Formula & Symmetry & Method & Result \\
\hline
YPt3Al2 & P63/mmc, #194 & DFT (r2SCAN) & avg. Bader charge (Y) 1.86 e; avg. Bader charge (Pt) -1.98 e; avg. Bader charge (Al) 2.04 e \\
SrHo2CuO5 & Pnma, #62 & r2SCAN+U & avg. Bader charge (Sr) 1.61 e; avg. Bader charge (Ho) 2.14 e; avg. Bader charge (Cu) 1.07 e; avg. Bader charge (O) -1.39 e \\
Ti2CoAs & P21/m, #11 & DFT (r2SCAN) & avg. Bader charge (Ti) 1.37 e; avg. Bader charge (Co) -1.32 e; avg. Bader charge (As) -1.42 e \\
Tutton salt Rb2Mn(SO4)2·6H2O & - & r2SCAN+U & avg. Bader charge (Rb) 0.91 e; avg. Bader charge (Mn) 1.61 e; avg. Bader charge (H) 0.64 e; avg. Bader charge (S) 4.06 e; avg. Bader charge (O) -1.37 e \\
Ac2CdN2Br2 & C2/m, #12 & r2SCAN+rVV10 & avg. Bader charge (Cd) 0.85 e; avg. Bader charge (Ac) 2.06 e; avg. Bader charge (N) -1.68 e; avg. Bader charge (Br) -0.80 e \\
Y3Pt4Ge4 & Immm & DFT (r2SCAN) & avg. Bader charge (Y) 1.75 e; avg. Bader charge (Pt) -1.04 e; avg. Bader charge (Ge) -0.27 e \\
NdAuSn & P63mc & DFT (r2SCAN) & avg. Bader charge (Nd) 1.56 e; avg. Bader charge (Au) -1.25 e; avg. Bader charge (Sn) -0.30 e \\
PtAsBr & P42/mmc, #131 & r2SCAN+rVV10 & avg. Bader charge (Pt) -0.12 e; avg. Bader charge (As) 0.45 e; avg. Bader charge (Br) -0.34 e \\
Na2Ag2TiS4 & I-42m, #121 & r2SCAN+rVV10 & avg. Bader charge (Na) 0.87 e; avg. Bader charge (Ag) 0.35 e; avg. Bader charge (Ti) 1.76 e; avg. Bader charge (S) -1.05 e \\
AgMg2InSe4 & Cm, #8 & r2SCAN+rVV10 & avg. Bader charge (Ag) 0.31 e; avg. Bader charge (Mg) 1.65 e; avg. Bader charge (In) 1.16 e; avg. Bader charge (Se) -1.19 e \\
Cu5Zn2 & C2/c, #15 & DFT (r2SCAN) & avg. Bader charge (Cu) -0.08 e; avg. Bader charge (Zn) 0.19 e \\
BaAuSF & Cmme, #67 & DFT (r2SCAN) & avg. Bader charge (Ba) 1.62 e; avg. Bader charge (Au) 0.05 e; avg. Bader charge (S) -0.81 e; avg. Bader charge (F) -0.86 e \\